Calculated properties

| crystal | symmetry | system | measured | method | remark | result |
|---|---|---|---|---|---|---|
| KIn3Te5 | P213, cubic | - | - | r2SCAN+rVV10 | - | crystallographic density D_x 5.25 g/cm^3; energy above the convex hull of competing phases 30 meV/atom; energy of cohesion 2.97 eV per atom |
| a-Al24.5Si16.3O38.4N20.7 | - | - | - | a learned potential | - | dens. 2.866 g/cm^3; total atomic number density 85.197 atoms/nm³; average cation coordination number 4.190 |
| Ca9Y2O12 | P-3m1, trigonal | - | - | HSE | - | crystallographic density D_x 3.65 g/cm^3; energy above the convex hull of competing phases 40 meV/atom |
| a-Si19.5Al12.8Zr3.2O64.5 | - | - | - | r2SCAN+rVV10 | a learned potential made the glass | mass density ρ_m 2.68 g/cm^3 |
| La3Ir0.5Sb0.5O7 | Cmcm | random alloy | - | r²SCAN | - | crystallographic density D_x 6.98 g/cm^3; volume in excess of the Vegard's law prediction 0.4 % |
| CdGeN2 | Pna21 | - | - | r²SCAN | - | crystallographic density D_x 6.74 g/cm^3; energy above the convex hull of competing phases -7 meV/atom; energy of cohesion 3.74 eV per atom |
| Ba6MoWO12 | R-3 | - | - | r²SCAN | - | crystallographic density D_x 5.830 g/cm^3; average distance from each atom to its closest neighbor 2.152 angstrom; lattice constant a 10.30 angstrom; unit-cell parameter c 12.04 angstrom; mean bond length at the Mo site for 6-fold coordination 1.948 angstrom; mean bond length at the W site for 6-fold coordination 1.944 angstrom |
| rocksalt gallium(II) telluride | - | +0.75% biaxial strain in the (001) plane | unstrained GaTe (monoclinic, C2/m): density = 5.44 g/cm³ | GGA-PBEsol | - | crystallographic density D_x 6.675 g/cm^3; average distance from each atom to its closest neighbor 2.881 angstrom; minimum first-shell coordination distance d_min of Ga 2.881 angstrom; longest Ga–X distance (X = first-shell neighbor) 2.919 angstrom; ε_⊥ (normal to the (001) plane) -0.540 % |
| Pd3Pt2GaI2 | I-4m2, tetragonal | - | - | r²SCAN | - | crystallographic density D_x 10.22 g/cm^3; energy above the convex hull of competing phases 96 meV/atom; energy of cohesion 3.89 eV per atom; Fermi-level density of states 0.39 per eV per atom |
| Ti8TaW11N20 | P4mm, tetragonal | - | - | r²SCAN | - | crystallographic density D_x 11.04 g/cm^3; energy of cohesion 6.80 eV per atom; Fermi-level density of states 0.30 per eV per atom |
| CuHgInTe2S | P1, triclinic | - | - | r²SCAN | - | crystallographic density D_x 6.424 g/cm^3; average distance from each atom to its closest neighbor 2.480 angstrom; lattice constant a 7.493 angstrom; lattice parameter b 7.505 angstrom; unit-cell parameter c 7.514 angstrom; mean bond length at the Te site for 4-fold coordination 2.733 angstrom |
| gold | Cmcm, orthorhombic | - | Au (fcc, Fm-3m): density = 19.32 g/cm³ (273 K) | r2SCAN+D4 | - | crystallographic density D_x 18.60 g/cm^3; Fermi-level density of states 0.279 per eV per atom |
| U2Ni3Al | P63/mmc, hexagonal | - | - | GGA-PBEsol | - | crystallographic density D_x 12.91 g/cm^3; average distance from each atom to its closest neighbor 2.507 angstrom; lattice constant a 5.144 angstrom; unit-cell parameter c 7.624 angstrom; average Ni-site bond length (12 nearest neighbors) 2.708 angstrom |
| Sn3SSeTe | C2/m, monoclinic | C2 order with 57% unlike pairs | - | r²SCAN | doubtful: the cell's symmetry or starting geometry may have kept it from a lower structure | crystallographic density D_x 5.864 g/cm^3; average distance from each atom to its closest neighbor 2.903 angstrom; lattice constant a 7.440 angstrom; lattice parameter b 12.90 angstrom; unit-cell parameter c 7.462 angstrom; angle between the a and c axes of the conventional cell 109.9 deg |
| a-Si19.5La10.6Ti3.5B1.8O64.6 | - | - | - | r2SCAN+rVV10 | a learned potential made the glass | mass density ρ_m 3.83 g/cm^3 |
| PbLaZnNbO6 | R3, rhombohedral | - | - | GGA-PBEsol | - | crystallographic density D_x 7.733 g/cm^3; average distance from each atom to its closest neighbor 2.083 angstrom; lattice constant a 5.685 angstrom; unit-cell parameter c 13.82 angstrom; average Pb-site bond length (12 nearest neighbors) 2.869 angstrom |
| a-Al17.3Y11.6Si8Ba7.6O32.8N22.8 | - | - | - | r2SCAN+rVV10 | a learned potential made the glass | dens. 4.240 g/cm^3; modulus of elasticity in tension 101.968 GPa; average cation coordination number 5.109; average bond length 2.214 angstrom; energy of formation ΔE_f -2.517 eV per atom |
| Sm3Co6Sn5 | Immm, orthorhombic | - | - | GGA-PBEsol | - | crystallographic density D_x 9.20 g/cm^3; energy above the convex hull of competing phases 53 meV/atom; Fermi-level density of states 0.95 per eV per atom |
| B3O3N | P63/m, hexagonal | - | - | r²SCAN | - | crystallographic density D_x 3.28 g/cm^3; energy above the convex hull of competing phases 206 meV/atom; energy of cohesion 6.56 eV per atom |
| TlScP2S6 | Fdd2 | - | - | r2SCAN+rVV10 | elastically unstable | crystallographic density D_x 3.05 g/cm^3 |
| amorphous germanium-antimony-tellurium-selenium (29 at.% Ge, 27 at.% Sb, 24 at.% Te and 20 at.% Se) | - | - | - | r2SCAN+rVV10 | a learned potential made the glass | dens. 5.426 g/cm^3; modulus of elasticity in tension 27.861 GPa; average atomic coordination 2.937; average bond length 2.672 angstrom; energy of formation ΔE_f -0.008 eV per atom |
| amorphous Si73Zr12Ti9B6 oxide | - | - | - | r2SCAN+rVV10 | a learned potential made the glass | mass density ρ_m 2.62 g/cm^3 |
| LaTa2NbN6 | P21/c, monoclinic | - | - | r2SCAN+rVV10 | - | crystallographic density D_x 8.69 g/cm^3; energy above the convex hull of competing phases -12 meV/atom; energy of cohesion 7.06 eV per atom |
| Sr2In3N2 | P21/m | - | - | r²SCAN | - | crystallographic density D_x 5.80 g/cm^3; energy above the convex hull of competing phases 122 meV/atom; energy of cohesion 3.36 eV per atom; Fermi-level density of states 0.31 per eV per atom |